{"formula": "cubic Fe-Mn-Ga compound Fe₂MnGa", "sg": "Fm3̄m", "xc": "revPBE+D3", "volume of the conventional unit cell (16 atoms) [Å³]": 178.4}
{"formula": "α-CsPbI3", "sg": "Pm-3m", "xc": "PBE", "volume of the conventional unit cell [Å³]": 263.8, "number of formula units Z": 1}
{"formula": "CdHg2Zn2Se5", "sg": "Imm2", "xc": "PET-OMAD-S (machine-learned potential)", "volume of the conventional unit cell [Å³]": 519.0, "number of atoms in the cell": 20}
{"formula": "Ca3NBr3", "sg": "P21/m", "xc": "r2SCAN+rVV10", "volume of the conventional unit cell [Å³]": 339.9, "number of atoms in the cell": 14}
{"formula": "tetragonal Mn₃Co₄Si (manganese cobalt silicide)", "sg": "P4/mmm", "xc": "SevenNet-l3i5 (machine-learned potential)", "remark": "doubtful: it relaxed to a cell whose proportions differ from the given one's by over 8%", "volume of the conventional unit cell (8 atoms) [Å³]": 88.05}
{"formula": "rock-salt LuN", "xc": "PBE+D3", "volume of the conventional unit cell (8 atoms) [Å³]": 105.4}
{"formula": "orthorhombic ordered Ge₀.₅Si₀.₅C", "sg": "Ama2", "xc": "r²SCAN", "volume of the conventional unit cell [Å³]": 226.9, "number of atoms in the cell": 16}
{"formula": "rhombohedral In₅P₃As₂", "sg": "R3m", "xc": "PBEsol", "volume of the conventional unit cell (hexagonal axes) [Å³]": 794.2, "number of formula units Z": 3}
{"formula": "tetragonal Ca-Ni-Sn compound CaNiSn", "sg": "P4/nmm", "xc": "r²SCAN", "volume of the conventional unit cell (Z = 2) [Å³]": 134.3}
{"formula": "rhombohedral ZnIn₂HfO₆ (zinc indium hafnium oxide)", "sg": "R3̄", "xc": "SevenNet-l3i5 (machine-learned potential)", "volume of the conventional unit cell (hexagonal axes, Z = 3) [Å³]": 389.4, "volume per atom [Å³]": 12.98}
{"formula": "Mn3Co8Si5", "sg": "Pm-3m", "xc": "r²SCAN", "volume of the conventional unit cell [Å³]": 173.0, "number of formula units Z": 1}
{"formula": "tetragonal Ru-Ir compound RuIr₃", "sg": "I4/mmm", "xc": "PBEsol", "volume of the conventional unit cell (8 atoms) [Å³]": 110.8, "volume per atom [Å³]": 13.85}
{"formula": "tetragonal Sr-Sc-Pd-Al compound SrScPd₂Al", "sg": "I4̄m2", "xc": "MACE-MPA-0 (machine-learned potential)", "volume of the conventional unit cell (10 atoms) [Å³]": 220.6}
{"formula": "orthorhombic Sr₄SSe₃", "sg": "Pmmm", "xc": "PBEsol", "volume of the conventional unit cell [Å³]": 231.6, "number of formula units Z": 1}
{"formula": "tetragonal Ti-Fe-Rh compound Ti₄FeRh", "sg": "P4/mmm", "xc": "PET-OMat-S (machine-learned potential)", "volume of the conventional unit cell [Å³]": 88.80, "number of atoms in the cell": 6}
{"formula": "orthorhombic WO₃ (tungsten oxide)", "sg": "Pmn2₁", "xc": "r2SCAN+U", "volume of the conventional unit cell [Å³]": 363.4, "number of formula units Z": 6, "volume per atom [Å³]": 15.14}
{"formula": "monoclinic GaAl₂P₃ (gallium aluminum phosphide)", "sg": "Cc", "xc": "GFN1-xTB (tight binding)", "volume of the conventional unit cell (24 atoms) [Å³]": 522.1}
{"formula": "RhH3", "sg": "R-3c", "xc": "PBE", "volume of the conventional unit cell (hexagonal axes) [Å³]": 164.0, "number of formula units Z": 6}
{"formula": "monoclinic Sn₆Ge₂SSe₅Te₂", "sg": "Pm", "xc": "PBEsol", "volume of the conventional unit cell [Å³]": 415.3, "number of formula units Z": 1}
{"formula": "monoclinic Ge₂BiSbSe₅", "sg": "Cm", "xc": "SevenNet-0 (machine-learned potential)", "volume of the conventional unit cell (Z = 2) [Å³]": 507.7}
{"formula": "Hf2TiZrO8", "sg": "P-42m", "xc": "r²SCAN", "volume of the conventional unit cell [Å³]": 128.5, "number of formula units Z": 1}
{"formula": "cubic AgPtAs (silver platinum arsenide)", "sg": "F4̄3m", "xc": "N12", "volume of the conventional unit cell (12 atoms) [Å³]": 225.9}
{"formula": "monoclinic Cd₃Zn₂S₅ (cadmium zinc sulfide)", "sg": "C2", "xc": "Stillinger-Weber (force field)", "volume of the conventional unit cell [Å³]": 454.1, "number of formula units Z": 2, "volume per atom [Å³]": 22.71}
{"formula": "orthorhombic W-Ru-Al compound W₂Ru₅Al", "sg": "Amm2", "xc": "HSE06", "volume of the conventional unit cell (Z = 2) [Å³]": 222.8}
{"formula": "monoclinic Ba₃In₂As₄ (barium indium arsenide)", "sg": "C2/c", "xc": "MACE-MPA-0+D3(BJ) (machine-learned potential)", "volume of the conventional unit cell (36 atoms) [Å³]": 1139, "volume per atom [Å³]": 31.65}
{"formula": "tetragonal BaH₂GeO₄", "sg": "I4̄2d", "xc": "r²SCAN", "volume of the conventional unit cell [Å³]": 406.2, "number of atoms in the cell": 32, "volume per atom [Å³]": 12.69}
{"formula": "fcc Ir", "sg": "Fm-3m", "xc": "GFN1-xTB (tight binding)", "volume of the conventional unit cell [Å³]": 61.00, "number of atoms in the cell": 4}
{"formula": "CuGaSeTe", "sg": "I212121", "xc": "PBE0+SOC", "volume of the conventional unit cell [Å³]": 397.2, "number of atoms in the cell": 16}
{"formula": "Y2HfNbSi2", "sg": "P-4m2", "xc": "PBEsol", "volume of the conventional unit cell (Z = 1) [Å³]": 125.9}
{"formula": "MnF4", "sg": "I41/a", "xc": "r2SCAN+U", "volume of the conventional unit cell [Å³]": 964.0, "number of atoms in the cell": 80, "volume per atom [Å³]": 12.05}
{"formula": "tetragonal ThOs₂Ge₂ (thorium osmium germanide)", "sg": "I4/mmm", "xc": "rev-vdW-DF2", "volume of the conventional unit cell [Å³]": 183.8, "number of formula units Z": 2, "volume per atom [Å³]": 18.38}
{"formula": "tetragonal Hf-Sc-Cu compound HfScCu", "sg": "P4/nmm", "xc": "MACE-MPA-0 (machine-learned potential)", "volume of the conventional unit cell [Å³]": 116.7, "number of atoms in the cell": 6}